Calculated properties

Crystal  Space group  System  Theory  Result
Y6NiSi2S14  #143  -  r2SCAN  Ni magnetic moment 1.41 Bohr magnetons
Fe-Pd-Pt compound FePd2Pt2  #139  -  r2SCAN  450 nm reflectance 65 %; 550 nm reflectance 71 %; 633 nm reflectance 73 %; 650 nm reflectance 74 %
Er-Hg compound ErHg  #221  -  r2SCAN  Er 5d PDOS at E_F (states/eV/Er atom) 0.90; Hg 5d PDOS at E_F (states/eV/Hg atom) 0.032
cesium terbium cadmium selenide (CsTbCdSe3)  #63  600 K  r2SCAN+rVV10  κ_lat (a axis) 0.92 W/mK; lattice thermal conductivity along [010] 0.31 W/mK; LTC along the c-axis 0.70 W/mK
Sr-Al compound SrAl  #166  (11-20) facet, film thickness 4.5 Å  LDA  calculated band-gap energy 0.00 eV
Im-3m cesium (110)/I4/mmm bismuth oxytelluride (103) junction  -  -  r2SCAN+rVV10  shortest interatomic distance across the interface 2.75 Å; dipole potential step across the interface -1.64 eV
CsBaPSe4  #11  -  HSE06  calculated band-gap energy 2.33 eV
calcium lanthanum yttrium selenide (CaLa4Y3Se8)  #166  -  r2SCAN+rVV10  ħω_p 4.36 eV; rms Fermi velocity ⟨v_F²⟩^(1/2) 6.04 ×10⁵ m/s; resistivity–mean free path product (ρλ) 16.8 ×10⁻¹⁶ Ω m²; minimum plasma frequency 4.31 eV; plasma frequency along the direction where it is highest 4.47 eV; product of resistivity and electron mean free path along the most favourable axis 16.2 ×10⁻¹⁶ Ω m²
rubidium molybdenum fluoride (Rb4MoF10)  #8  -  r2SCAN  energy above the convex hull 5 meV atom⁻¹; energy of cohesion 4.01 eV atom⁻¹; ρ 3.61 g/cm³
TiPdZnAl  F-43m  (110) surface, 8.7 Å film  r2SCAN  DOS within ~0.2 eV of E_F 0.415 states/eV per atom
Cs6OTe2  #164  -  GW (G0W0@PBEsol)  calculated minimum direct band gap 2.768 eV
thortveitite-type Mg2P2O7  -  substitutional C on the O site (C_O), Wyckoff 2c, x = 0, y = 0, z = 0.5, in the chemical potential limit that most favors the defect  r2SCAN with HSE06 band edges  formation energy ΔE_f with the Fermi level at the center of the bandgap 3.57 eV
Fe-Co-Ni compound FeCo3Ni3  #176  -  r2SCAN  formation energy from the elements -0.05 eV atom⁻¹
calcium magnesium nitride (Ca8MgN4)  #87  -  r2SCAN  ħω_p 2.20 eV; rms Fermi velocity ⟨v_F²⟩^(1/2) 4.40 ×10⁵ m/s; resistivity–mean free path product (ρλ) 47.4 ×10⁻¹⁶ Ω m²; minimum plasma frequency 0.54 eV; plasma frequency along the direction where it is highest 3.74 eV; product of resistivity and electron mean free path along the most favourable axis 16.7 ×10⁻¹⁶ Ω m²
MgNiCm2O6  #148  -  r2SCAN+U  largest spin magnetic moment in an atom-centered sphere 6.39 Bohr magnetons
V-Pt compound VPt3  #221  (110) facet, top layer half a layer of VPt, then 2 Pt  r2SCAN  displacement of surface vanadium atoms away from the middle of the slab -0.21 Å; displacement of surface platinum atoms away from the middle of the slab -0.15 Å